Simulation summary

According to HSE06+SOC, electrons in orthorhombic LiAlSiO4·H2O [Pna21] has a Seebeck coefficient α for a doping density of 1e+18/cm³ at 600 K of -497 uV/K, a Seebeck coefficient α for a doping density of 1e+19/cm³ at 600 K of -302 uV/K and a Seebeck coefficient α for a doping density of 1e+20/cm³ at 600 K of -127 uV/K.
According to r2SCAN+SOC, electrons in trigonal Ca3P6O6N8 [P-3] has a Seebeck coefficient α for a doping density of 1e+18/cm³ at 600 K of -617 uV/K, a Seebeck coefficient α for a doping density of 1e+19/cm³ at 600 K of -421 uV/K, a Seebeck coefficient α for a doping density of 1e+20/cm³ at 600 K of -238 uV/K and a Seebeck coefficient α for a doping density of 1e+21/cm³ at 600 K of -105 uV/K.
According to r2SCAN+SOC, electrons in orthorhombic CsAuS [Cmcm] has a Seebeck coefficient α for a doping density of 1e+18/cm³ at 600 K of -537 uV/K, a Seebeck coefficient α for a doping density of 1e+19/cm³ at 600 K of -340 uV/K, a Seebeck coefficient α for a doping density of 1e+20/cm³ at 600 K of -156 uV/K and a Seebeck coefficient α for a doping density of 1e+21/cm³ at 600 K of -71 uV/K.
At the r2SCAN+SOC level, holes in monoclinic Ba2Mg2Sb3 [C2/m] (remark: The undoped crystal's own electrons and holes change the coefficient by 10 μV/K or more up to 10¹⁸ per cm³ at 600 K and up to 10¹⁹ at 900 K, and the second set's often at heavier doping and lower temperature too. Those values hang on the gap, and on giving electrons and holes the same relaxation time. r2SCAN usually makes a gap too narrow. HSE06 gives these bands a gap of 0.68 eV) shows a Seebeck coefficient α for a doping density of 1e+18/cm³ at 600 K of 240 uV/K, a Seebeck coefficient α for a doping density of 1e+19/cm³ at 600 K of 355 uV/K, a Seebeck coefficient α for a doping density of 1e+20/cm³ at 600 K of 169 uV/K and a Seebeck coefficient α for a doping density of 1e+21/cm³ at 600 K of 11 uV/K.